DFT results

Formula	Space group	Method	Result
HfSnSi2O8	Immm	MACE-MPA-0+D3(BJ) (machine-learned potential)	unit cell volume 241.3 Å³; number of atoms in the cell 24; volume per atom 10.05 Å³
Ta2Co	I4/mcm	EAM (force field)	unit cell volume (Z = 4) 188.8 Å³
BaAu2Ga6	P4/mmm	DFT (r2SCAN)	unit cell volume 187.0 Å³; number of formula units Z 1; volume per atom 20.78 Å³
NaO₆PbScTi	R3	DFT (PBEsol)	unit cell volume (hexagonal axes, Z = 3) 361.4 Å³; volume per atom 12.05 Å³
KNdTe₂	R-3m	DFT (PBEsol)	unit cell volume (hexagonal axes, Z = 3) 435.6 Å³
CO₂	C222₁	MS-PBEl	unit cell volume (Z = 8) 195.0 Å³; volume per atom 8.123 Å³
BaCuScSe3	Cmcm	r²SCAN+rVV10	unit cell volume 569.3 Å³; number of atoms in the cell 24; volume per atom 23.72 Å³
MgPtBr4	P-42c	hybrid DFT (HSE06)	unit cell volume (Z = 2) 368.4 Å³
Cd₅MgTe₇Zn	R3m	DFT (PBEsol)	unit cell volume (hexagonal axes, 42 atoms) 1392 Å³
Cl₂LiNa	P4/mmm	PET-MAD-S 1.6+D3(BJ) (machine-learned potential)	unit cell volume 76.38 Å³; number of formula units Z 1
Ca₃Fe₂MnO₈	P2₁	PBE+U	unit cell volume 337.1 Å³; number of atoms in the cell 28
KNa₂O₄V	Pmn2₁	DFT (r2SCAN)	unit cell volume 248.3 Å³; number of atoms in the cell 16; volume per atom 15.52 Å³
spinel O₄Sc₂Zn	-	BLYP	unit cell volume 703.0 Å³; number of formula units Z 8
AsLaSeSr	C2	DFT (PBEsol)	unit cell volume 940.0 Å³; number of atoms in the cell 32
AgCu	P4/nmm	EAM (force field)	unit cell volume 59.37 Å³; number of formula units Z 2; volume per atom 14.84 Å³
FeO₄PRb	P2₁	PBE+U	unit cell volume 456.4 Å³; number of atoms in the cell 28; volume per atom 16.30 Å³
C₆Nb₂Ta₅W	Pm	DFT (PBE)	unit cell volume (Z = 1) 172.7 Å³
Al₂Na₂O₇Sb₂	P-3	DFT (r2SCAN)	unit cell volume 193.7 Å³; number of atoms in the cell 13; volume per atom 14.90 Å³
AlGa₃In₂Sb₆	Cm	DFT (PBEsol)	unit cell volume 734.3 Å³; number of formula units Z 2; volume per atom 30.60 Å³
AgHf₃Mn₂	P4/mmm	r²SCAN+rVV10	unit cell volume 100.7 Å³; number of atoms in the cell 6; volume per atom 16.78 Å³
BeGaMnNi	F-43m	DFT (r2SCAN)	unit cell volume (16 atoms) 185.8 Å³; volume per atom 11.61 Å³
Si2CSn	I-42d	DFT-LDA	unit cell volume 259.5 Å³; number of atoms in the cell 16
F₃PS	P2₁/c	r²SCAN+rVV10	unit cell volume (Z = 4) 362.2 Å³
Sb₄V	C2/c	DFT (PBEsol)	unit cell volume 514.9 Å³; number of formula units Z 4